NpIr2 in Fd-3m
functional: DFT (r2SCAN)
m(Np): 3.59 μ_B
m(Ir): -0.20 μ_B
experiment: ordered moment = 0.6 μB (cubic Laves phase (MgCu2 type), for Np, neutron diffraction or Mössbauer)

PuO2(IO3)2 in P21/c
functional: r2SCAN+rVV10
m(Pu): 1.65 μ_B

CrSiF6·4H2O in P21/c
functional: r2SCAN+U+rVV10
m(Cr): 3.17 μ_B

Ba2MnSe4 in Pnma
functional: r2SCAN+rVV10
m(Mn): 3.14 μ_B

PbMnO3 in Pm-3m
functional: r2SCAN+U
m(Pb): -0.03 μ_B
m(Mn): 2.87 μ_B
m(O): -0.07 μ_B

Ag5CuCl8 in I-4
functional: r2SCAN+rVV10
m(Cu): 0.53 μ_B

ScMgSn in Pnma
functional: DFT (r2SCAN)
m(Sc): 0.23 μ_B

K2NpSnBr8 in P2/m
functional: r2SCAN+U
m(Np): 3.00 μ_B

Sr2HfIrO6 in Fm-3m
functional: DFT (r2SCAN)
m(Ir): 0.45 μ_B
m(O): 0.06 μ_B

NiFeV4O12 in C2
functional: r2SCAN+U
m(Ni): 1.70 μ_B
m(Fe): 3.43 μ_B

TiFeCo2Ir2Ga2 in P-4m2
functional: DFT (r2SCAN)
m(Ti): -0.19 μ_B
m(Fe): 3.17 μ_B
m(Co): 1.54 μ_B
m(Ir): 0.22 μ_B

ScMn3C2 in Amm2
functional: DFT (r2SCAN)
m(Sc): -0.20 μ_B

MnNi4Pd in F-43m
functional: DFT (r2SCAN)
m(Mn): 4.00 μ_B
m(Ni): 0.68 μ_B
m(Pd): 0.12 μ_B

Cs2Ca2NpO6 in C2/m
functional: r2SCAN+U
m(Np): 1.08 μ_B

ZrCoNi4 in F-43m
functional: DFT (r2SCAN)
m(Zr): -0.15 μ_B
m(Co): 1.85 μ_B
m(Ni): 0.31 μ_B

Cs2PuB2O7 in C2/c
functional: r2SCAN+U
m(Pu): 1.73 μ_B

Co3TeO8 in R-3m
functional: r2SCAN+U+rVV10
m(Co): 0.18 μ_B

Na2CrRh2Se6 in C2/m
functional: DFT (r2SCAN)
m(Cr): 2.88 μ_B
m(Rh): -0.05 μ_B

Ta2Cr in I4/mmm
functional: DFT (r2SCAN)
m(Ta): -0.07 μ_B
m(Cr): 0.61 μ_B

Rb2CrPu3O12 in C2/m
functional: DFT (r2SCAN)
m(Cr): 2.14 μ_B

Mg2CoTa2O8 in C2/c
functional: r2SCAN+U
m(Co): 2.62 μ_B

CsKIrF6 in P312
functional: DFT (r2SCAN)
m(Ir): 0.53 μ_B
m(F): 0.04 μ_B

RbCa2PuCl8 in P2/m
functional: r2SCAN+rVV10
m(Pu): 4.70 μ_B

ZrFe4Zn in F-43m
functional: DFT (r2SCAN)
m(Zr): -0.64 μ_B
m(Fe): 2.49 μ_B
m(Zn): -0.12 μ_B